Formula	Space group	Case	Functional	Result
monoclinic C13H11N7O3	P2/c, #13	-	r²SCAN+rVV10 shifted to the HSE06 gap	long-wavelength refractive index 1.79; optical dielectric constant 3.20; index of refraction n for 589 nm light 1.85; birefringence in the long-wavelength limit 0.522; double refraction for 589 nm light 0.604; Vd 15
tetragonal CuPN2	I-42d, #122	-	PET-OMAD-S (machine-learned potential)	bulk modulus B0 218 GPa
orthorhombic Ba3ScBi3	Cmce, #64	-	r²SCAN+rVV10	principal component of the electric field gradient at the scandium site 2.06 ×10²¹ V/m²; EFG asymmetry parameter η at the Sc site 0.04; magnitude of CQ(Sc) 10.9 MHz; Sc NQR frequency ν_NQR (highest line) 2.34 MHz
Sr3CaAl8	R3m	-	r2SCAN	n(Al 3p) per atom summed over filled states 2.5; normalized first moment of the occupied Al 3p projected density of states about EF -2.53 eV
monoclinic SiS2	P2_1/c, #14	-	r2SCAN	ε∞ (r2SCAN) 4.12
monoclinic Pd2Pt3Sn2	C2/m, #12	-	r2SCAN	density of states at the Fermi level with spin-orbit coupling 0.43 per eV per atom
orthorhombic YReN3	Pnma, #62	-	r2SCAN	crystal density 9.18 g/cm^3; energy relative to the most stable decomposition products -74 meV atom⁻¹; cohesive energy 6.10 eV/atom; electronic DOS g(EF) 0.25 per eV per atom
K2HBO2	Cmc21	-	r2SCAN	effective hole mass along the crystallographic c axis 3.1 m_0; hole effective mass along the b axis 6.3 m_0
rhombohedral SrHgO2	R-3m, #166	T = 300 K	r2SCAN	ω at 50% κph accumulation 38 1/cm; ω at 90% κph accumulation 115 1/cm
orthorhombic YMnO3	Pnma, #62	-	r²SCAN+U	electron effective mass along the b axis 0.70 m_0; a-axis electron effective mass 3.7 m_0; me* along c 4.1 m_0
orthorhombic RbY2CuS4	Cmcm, #63	-	r2SCAN	formation energy from the elements -1.93 eV/atom
glaucochroite (CaMnSiO4)	-	-	r²SCAN+U	calculated min. direct gap 3.28 eV